Computed values

Q: What does PET-MAD, on structures that it relaxed and DFT didn't give for ScRuSn(001) surface (No. 139) (remark: on (001), next to Sc and Sn)?
A: The barrier to splitting gaseous H2 by a learned potential, which relaxed the structures is 1.18 eV, the barrier to splitting adsorbed H2 by a learned potential, which relaxed the structures is 1.28 eV, the transition-state energy for splitting H2 by a learned potential, which relaxed the structures is 1.18 eV and the energy of H2's fragments side by side by a learned potential, which relaxed the structures is 0.89 eV.